First-principles data

r2SCAN+rVV10 run on Cs₂MnP₂Se₆ (P2₁/c) finished: Se 4p-band center vs. VBM (occupied states) = -2.39 eV
r2SCAN+rVV10 run on Fr2KGdI6 (Fm-3m) finished: I 5p-band center vs. VBM (occupied states) = -1.03 eV
r2SCAN+rVV10 run on Pb₆PoSe₅ (C2/m) finished: Se 4p-band center vs. VBM (occupied states) = -2.49 eV
r2SCAN+rVV10 run on LaSbTe (Pnma) finished: Sb 5p-band center vs. VBM (occupied states) = -2.59 eV, number of electrons in occupied 5s states per Te atom = 1.7, Te 5s-band center vs. VBM (occupied states) = -10.96 eV, number of electrons in occupied 5p states per Te atom = 4.4, Te 5p-band center vs. VBM (occupied states) = -2.52 eV
r2SCAN+rVV10 run on C₁₅H₂₃AlSi (P1̄) finished: H 1s-band center vs. VBM (occupied states) = -4.66 eV
r2SCAN+rVV10 run on Cs₂SnP₂ (Ibam) finished: P 3p-band center vs. VBM (occupied states) = -1.57 eV
r2SCAN+rVV10 run on Cs₂Bi₂MnS₅ (Pnma) finished: Mn 3d-band center vs. VBM (occupied states) = -2.11 eV, number of electrons in occupied 3p states per S atom = 4.9, S 3p-band center vs. VBM (occupied states) = -2.03 eV
r2SCAN+rVV10 run on KGaTe₃ (P1) finished: Te 5s-band center vs. VBM (occupied states) = -10.57 eV, number of electrons in occupied 5p states per Te atom = 4.4, Te 5p-band center vs. VBM (occupied states) = -1.98 eV
r2SCAN+rVV10 run on Tl₃CrS₃ (P2₁/m) finished: S 3p-band center vs. VBM (occupied states) = -2.90 eV
r2SCAN+rVV10 run on CdIn2Se4 (I-42m) finished: Se 4p-band center vs. VBM (occupied states) = -2.02 eV
r2SCAN meta-GGA run on ThAg₂P₂ (P3̄m1) finished: P 3p-band center vs. VBM (occupied states) = -2.75 eV
r2SCAN+rVV10 run on K₂PdWS₄ (Fddd) finished: S 3p-band center vs. VBM (occupied states) = -3.55 eV
r2SCAN meta-GGA run on K₂Dy₄Cu₄Se₉ (C2/m) finished: Se 4p-band center vs. VBM (occupied states) = -3.06 eV
r2SCAN+rVV10 run on Tl₃IrCl₆ (P2₁/c) finished: Cl 3p-band center vs. VBM (occupied states) = -3.22 eV
r2SCAN+rVV10 run on Rb₂AmCl₅ (Pnma) finished: Cl 3p-band center vs. VBM (occupied states) = -2.32 eV
r2SCAN+rVV10 run on RbZnUTe₃ (P2₁/m) finished: U 5f-band center vs. VBM (occupied states) = -0.63 eV, number of electrons in occupied 5s states per Te atom = 1.8, Te 5s-band center vs. VBM (occupied states) = -11.75 eV, number of electrons in occupied 5p states per Te atom = 4.7, Te 5p-band center vs. VBM (occupied states) = -3.17 eV
r2SCAN+rVV10 run on KTlSnSe₂ (C2/m) finished: Sn 5s-band center vs. VBM (occupied states) = -6.01 eV, number of electrons in occupied 5p states per Sn atom = 2.0, number of electrons in occupied 4p states per Se atom = 4.7, Se 4p-band center vs. VBM (occupied states) = -2.16 eV
r2SCAN+rVV10 run on Rb₂TlSb (P2₁/m) finished: Sb 5s-band center vs. VBM (occupied states) = -8.03 eV, number of electrons in occupied 5p states per Sb atom = 4.1, Sb 5p-band center vs. VBM (occupied states) = -1.00 eV
r2SCAN+rVV10 run on Rb₃Np₃SnS₈ (R3̄m) finished: Sn 5s-band center vs. VBM (occupied states) = -6.35 eV, number of electrons in occupied 5p states per Sn atom = 1.8, number of electrons in occupied 3p states per S atom = 4.7, S 3p-band center vs. VBM (occupied states) = -2.93 eV
r2SCAN+rVV10 run on RbNpSe₂ (R3̄m) finished: Se 4p-band center vs. VBM (occupied states) = -2.90 eV
r2SCAN meta-GGA run on CuAu2PS4 (P1) finished: S 3p-band center vs. VBM (occupied states) = -4.23 eV
r2SCAN+rVV10 run on Cm2Se2S (Cmcm) finished: S 3p-band center vs. VBM (occupied states) = -3.02 eV
r2SCAN+rVV10 run on cubic perovskite cesium lead bromide finished: Br 4p-band center vs. VBM (occupied states) = -2.63 eV
r2SCAN+rVV10 run on KNd₃Te₈ (P2₁/c) finished: Te 5p-band center vs. VBM (occupied states) = -2.24 eV